DFT results

When Im-3m W(110) on Cmcm InVO4(001) is calculated with r2SCAN+rVV10, the shortest interatomic distance across the interface is 2.10 Å and the interface dipole (ID) is 1.13 eV.
When ordered Ni3Sb0.5As0.5 in P4/mmm is calculated with DFT (r2SCAN), the absolute value of the nuclear quadrupole coupling constant of arsenic is 6.67 MHz and the highest nuclear quadrupole resonance frequency of arsenic is 3.33 MHz.
When a KYS2 (10-14) (R-3m)/SrTiO3 (110) (Pm-3m) junction is calculated with r2SCAN+rVV10 with HSE06 band edges, the VBO (film − the substrate) is 1.87 eV and the CBO (film − the substrate) is 1.79 eV.
We ran DFT (r2SCAN) on YBaSe2F in P4/mmm (-3% biaxial strain in (001), no Poisson relaxation) and found that its lowest ω_opt(Γ) (< 0 if imaginary) is 42.17 cm⁻¹, its average high-frequency dielectric constant is 5.168, its orientationally averaged refractive index in the long-wavelength limit is 2.273 and its optical birefringence (extraordinary minus ordinary) is -0.327.
When a Ca vacancy defect in GaCa6N5 in P63/mcm (Δμ at the growth limit of lowest defect ΔHf) is calculated with r2SCAN with HSE06 band edges (remark: further charges may be stable), the E_form at the VBM (q = +4) is 0.57 eV, the E_form at the VBM (q = +3) is 0.68 eV, the E_form at the VBM (q = +2) is 1.28 eV, the E_form at the VBM (q = +1) is 2.77 eV and the E_form at the VBM (q = -1) is 4.86 eV.
When a (010) slab of Cs2GeSeTe in P21/m (8.8 Å thin film) is calculated with hybrid DFT (HSE06), the surface ionisation energy is 3.5 eV.
When Co2SbTe in P-6m2 is calculated with DFT (r2SCAN), the smallest cobalt–cobalt separation d_min is 2.45 Å, the minimum Co–Sb interatomic distance is 2.66 Å and the minimum Co–Te interatomic distance is 2.69 Å.
When Ga2MgLa3 in P-3m1 is calculated with DFT (r2SCAN), the ρλ along the worst axis is 35.6 ×10⁻¹⁶ Ω m².
We ran r2SCAN+rVV10 shifted to the HSE06 gap on ordered ZnTe0.5Se0.5 in P-4m2 and found that its ordinary index no at 589 nm (E ⊥ c) is 2.88 and its index of refraction for c-polarized light (589 nm) is 2.94.
When Sn3In2Sr in C2/c is calculated with DFT (r2SCAN), the ρλ along the worst axis is 23.5 ×10⁻¹⁶ Ω m².
When Ca3Ce2ZrN6 in C2/m is calculated with DFT (r2SCAN), the energy above hull (E_hull) is 9 meV atom⁻¹, the cohesive energy is 5.65 eV/atom and the crystal density is 5.37 g/cm³.
We ran MACE-MPA-0 (machine-learned potential) on a (110) slab of AlFeMnTi in F-43m (6.2 Å thin film) and found that its surface energy γ is 2.2 J m-2.